Simulation summary

* NiMnFe₂ in Fm3̄m: DFT-HSE06 B0 111 GPa
* TaCrInO₆ in P4₂nm: r2SCAN+U B0 218 GPa
* ScCo2SiC in Cmcm: DFT-r2SCAN B0 196 GPa
* TiRhCoZn in F-43m: DFT-PBEsol B0 208 GPa
* LiLuSTe in R3̄m: PET-OMat-S (machine-learned potential) B0 47 GPa
* GaMn₂Re in Fm3̄m: MACE-MPA-0 (machine-learned potential) B0 214 GPa
* InPd₅As in P4/mmm: DFT-r2SCAN B0 161 GPa
* Y3RuGe2 in Pnma: DFT-r2SCAN B0 80 GPa
* ZrNb2WO10 in P1: DFT-r2SCAN B0 120 GPa
* Y3Zr2N4 in C2/m: DFT-r2SCAN B0 160 GPa
* SnTi₁₂Sb₃ in Pmmm: DFT-r2SCAN B0 119 GPa
* Sc₃N in R3̄m: DFT-r2SCAN B0 89 GPa
* SrBaAsBr in R3m: DFT-PBEsol B0 28 GPa
* Mg₃MnSe₄ in P4̄2m: MACE-MPA-0 (machine-learned potential) B0 47 GPa
* ThNI in P4/nmm: r2SCAN+rVV10 B0 39 GPa
* SnRh₃CaSi in P6̄m2: DFT-r2SCAN B0 139 GPa
* Al₂CuSrSi in I4mm: DFT-r2SCAN B0 78 GPa
* GaNa₃S₃ in P2₁/c: DFT-r2SCAN B0 28 GPa
* Fe2Al3Si3 in P21/c: DFT-r2SCAN B0 157 GPa
* CdNi₄Er in F4̄3m: DFT-r2SCAN B0 150 GPa
* C₇H₇NO₆Zn in C2/c: r2SCAN+rVV10 B0 35 GPa
* Mg₄Ca₅Ba in P4/mmm: DFT-r2SCAN B0 21 GPa
* Cd₅TeSe₄ in I4̄: r2SCAN+rVV10 B0 51 GPa
* Ga2SiS in I-42d: r2SCAN+rVV10 B0 71 GPa